formula & space group & method & remark & net magnetic moment [μB per formula unit] \\
\hline
VZn2Al8 & C2/m & r²SCAN & - & 0.00 \\
Bi2Ti2V2O11 & P1 & PBE+U & another spin order may be lower & 2.01 \\
scheelite-type CeVO$_{4}$ & - & r²SCAN & - & 1.00 \\
tetragonal H1 Mg1 N1 & P4/nmm & r²SCAN & - & 0.00 \\
TaW2 & I4/mmm & PBE & - & 0.00 \\
hexagonal Ga1 Ni3 Sb1 & P$\bar{6}$m2 & r²SCAN & - & 0.00 \\
orthorhombic Ba1 Cu1 F1 Se1 & Cmme & HSE06 & - & 0.00 \\
monoclinic Be1 N2 Si1 & Cm & HSE06 & - & 0.00 \\
orthorhombic B1 La7 & Pmm2 & r²SCAN & the magnetic order is undecided & 0.07 \\
Ba3Bi4O12 & Im-3m & r²SCAN & - & 0.00 \\
cubic Co1 Ge1 Mo2 & F$\bar{4}$3m & WC & another spin order may be lower & 0.87 \\
Tm3PbGe & Pm-3m & LDA & another spin order may be lower & 4.64 \\
Rb2Cu2HfSe4 & P42/mcm & r²SCAN & - & 0.00 \\
monoclinic O4 Ti1 V1 & P2 & PBE & another spin order may be lower & 1.00 \\
rhombohedral Bi1 Br3 Li4 Se2 & R$\bar{3}$m & r2SCAN+D4 & - & 0.00 \\
tetragonal La1 Mo1 O4 & I4$_{1}$/a & BEEF-vdW & - & 1.00 \\
half-Heusler MgPtSn & - & PBEsol & - & 0.00 \\
NaHSe & P63mc & r²SCAN & - & 0.00 \\
Ga2O3 & Immm & r²SCAN & - & 0.00 \\
rhombohedral Na1 O6 Pd1 Ra3 & R$\bar{3}$c & r²SCAN & - & 1.00 \\
Sc31GaSe32S16 & C2/m & r2SCANh & - & 0.00 \\
K2Zn3InAs4 & Cm & r2SCAN+rVV10 & - & 0.00 \\
tetragonal Te2 Zn1 & P$\bar{4}$2$_{1}$m & r2SCAN+rVV10 & - & 0.00 \\
orthorhombic Co3 Ni3 Pd2 & Pmmm & r²SCAN & another spin order may be lower & 8.76 \\